Calculated properties

| Crystal | Symmetry | Method | Cell volume per atom [Å³/atom] |
|---|---|---|---|
| rhombohedral Ga2NaKCl8 | R-3 | r²SCAN+rVV10 | 26.1 |